Simulation summary

## indium nickel bismuth antimonide (In4Ni4BiSb3) (P-43m)
AM05 results
volume: 20.1 Å³ per atom

## I4/mmm In (110)/P2/c YTaO4 (11-1) contact
r²SCAN+rVV10 with HSE06 band edges results
remark: this method failed a lab check: a barrier's change between two metals on one substrate
electron barrier: 1.03 eV
hole barrier: 4.61 eV

## Sr2MgFeO6 (Fm-3m)
r²SCAN+U results
permittivity at 633 nm (ε1): 8.5
permittivity at 633 nm (ε2): 0.65

## zirconium titanium tantalum nitride (ZrTiTa2N4) (Pmm2)
DFT (r2SCAN) results
density of states within about 0.4 eV of the Fermi level: 0.357 states/eV per atom

## calcium bismuth platinum oxide (Ca2BiPtO6) (P21/c)
DFT (r2SCAN) results
net spin moment (with spin-orbit coupling): 0.93 μB per formula unit

## C40 TaGe2
DFT (r2SCAN) results
logarithmic mean energy of the phonons that couple in r2SCAN: 16.1 meV
London penetration depth without defects in r2SCAN: 65 nm
coherence length without defects in r2SCAN: 133 nm
spread of the superconducting gap over the Fermi surface in r2SCAN: 26 %
product of λ and the phonons' mean square energy in r2SCAN: 201 meV²

## NbO2F (Imma)
DFT (r2SCAN) results
energy above hull: 78 meV/atom
cohesive energy: 6.27 eV/atom
density: 3.92 g/cm³
measured: NbO2F (Pm-3m): density = 4 g/cm³

## In2Al3PAs4 (Cm), (010) face, 8.2 Å thick film
DFT (PBEsol) results
surface ionization energy: 5.30 eV

## francium cadmium phosphide (Fr4CdP2) (R-3m)
PET-MAD-S 1.6 (machine-learned potential) results
elastic constant C44: 2.01 GPa
Poisson's ratio (Hill average): 0.386
longitudinal speed of sound in a polycrystal: 1.994 km/s
transverse speed of sound in a polycrystal: 0.861 km/s
elastic Debye temperature: 80.92 K

## copper tin oxide (Cu2SnO4) (C2/m)
PBEsol+DMFT results
largest lasting moment of a d shell in the paramagnet: 0.888 μB
largest instantaneous moment of a d shell: 0.952 μB

## Rh2AgZn3 (Cmmm)
DFT (r2SCAN) results
elastic constant (C44): 95.8 GPa
elastic constant (C55): 96.5 GPa
elastic constant (C66): 52.7 GPa

## tungstenite (WS2) (P63/mmc)
MACE-MPA-0+D3(BJ) (machine-learned potential) results
lowest optical phonon at the zone centre (negative if imaginary): 21.86 cm⁻¹